Calculated properties

Si5C (P3m1) by MS-PBEl -> unit cell volume (6 atoms) 101.7 Å³
ordered AuIn0.5Ga0.5O2 (C2/m, monoclinic) by r²SCAN+D3(BJ)-ATM -> volume of the unit cell (16 atoms) 212.0 Å³
ordered InP0.5Sb0.5 (I-42d, tetragonal) by DFT-r2SCAN -> unit cell volume (16 atoms) 481.4 Å³
Al3 As2 Sb1 (P3m1, trigonal) by DFT (LDA) -> unit cell volume 145.7 Å³, number of atoms in the cell 6, volume per atom 24.29 Å³
ReTiMo2Te8 (Pmm2) by rVV10 -> volume of the conventional unit cell (Z = 1) 321.6 Å³
CsV2S2O (P4/mmm) by DFT-PBEsol -> conventional cell volume 111.9 Å³, number of atoms in the cell 6
Ag1 Au1 Sb2 Te2 (Cm, monoclinic) by MS0 -> unit cell volume 318.1 Å³, number of formula units Z 2
Au3 In2 Sb5 (R3m, rhombohedral) by DFT-r2SCAN -> volume of the conventional unit cell (hexagonal axes) 939.1 Å³, number of atoms in the cell 30, volume per atom 31.30 Å³
ordered PbS0.25Se0.5Te0.25 (F222, orthorhombic) by DFT (LDA) -> unit cell volume (32 atoms) 908.1 Å³
Al11 La1 Mn1 (C2/m, monoclinic) by DFT-r2SCAN -> conventional cell volume 447.2 Å³, number of atoms in the cell 26
B3 Ga1 P2 Sb2 (Cmm2, orthorhombic) by DFT (LDA) -> conventional cell volume (16 atoms) 260.4 Å³
Al5 As2 P3 (C2, monoclinic) by GFN1-xTB (tight binding) -> unit-cell volume 428.5 Å³, number of formula units Z 2, volume per atom 21.43 Å³
Ge2 Pd2 Pt1 (Cmc21, orthorhombic) by SevenNet-l3i5 (machine-learned potential) -> cell volume V 323.2 Å³, number of atoms in the cell 20
chalcopyrite GaAs0.5P0.5 by DFT-r2SCAN -> volume of the unit cell 343.4 Å³, number of atoms in the cell 16
O6 Si2 Ti1 (C222, orthorhombic) by DFT-PBE -> unit cell volume (18 atoms) 287.7 Å³
Bi2(OH)3F3 (P-6) by DFT-r2SCAN -> unit cell volume 127.7 Å³, number of formula units Z 1
Cr1 Mo1 Ru1 Zr1 (P4mm, tetragonal) by OFR2 -> cell volume (Z = 1) 60.96 Å³, volume per atom 15.24 Å³
Ga1 Ru1 Y1 (P-6m2, hexagonal) by r²SCAN+SOC -> unit-cell volume (3 atoms) 58.48 Å³, volume per atom 19.49 Å³
Mo1 Si2 Ti1 (Pmmm, orthorhombic) by DFT (LDA) -> unit-cell volume 55.23 Å³, number of atoms in the cell 4
Sb3AlP4 (P-4m2) by DFT-PBEsol -> cell volume (Z = 1) 202.4 Å³
MoGeSi (I4mm) by PET-MAD-S 1.6 (machine-learned potential) -> cell volume V (Z = 2) 84.74 Å³
L12 AuAg3 (Pm-3m, cubic) by DFT-PBEsol -> unit cell volume (Z = 1) 66.76 Å³
Pt1 Si1 Ti1 (F-43m, cubic) by DFT-PBE -> unit cell volume 205.3 Å³, number of formula units Z 4
La1 Rh5 Si2 (Immm, orthorhombic) by DFT-PBEsol -> volume of the unit cell 251.8 Å³, number of formula units Z 2
Cl2 Fe3 Na2 P2 (C2/c, monoclinic) by PET-OMat-S (machine-learned potential) -> unit-cell volume (Z = 4) 688.9 Å³
Br3 Cs1 Hg1 (Pm-3m, cubic) by DFT-r2SCAN -> cell volume 176.5 Å³, number of atoms in the cell 5, volume per atom 35.30 Å³
Li2 S4 Sc1 Ta1 (P2/m, monoclinic) by DFT-PBE -> unit cell volume 135.2 Å³, number of atoms in the cell 8
C1 Nb1 Si1 Sn1 (P3m1, trigonal) by DFT-PBE -> volume of the unit cell 71.01 Å³, number of formula units Z 1
Ca2LaNbO6 (C2/m) by SevenNet-0+D3(BJ) (machine-learned potential) -> unit cell volume 287.0 Å³, number of atoms in the cell 20
As1 Ir1 Mg1 (Pnma, orthorhombic) by r²SCAN+rVV10 -> volume of the unit cell 195.0 Å³, number of formula units Z 4
As1 Ga1 In1 P1 (R3m, rhombohedral) by CHGNet 0.3.0 (machine-learned potential) -> cell volume V (hexagonal axes) 594.6 Å³, number of formula units Z 6
Ir1 V1 (Cmcm, orthorhombic) by DFT-r2SCAN -> volume of the unit cell (16 atoms) 218.7 Å³, volume per atom 13.67 Å³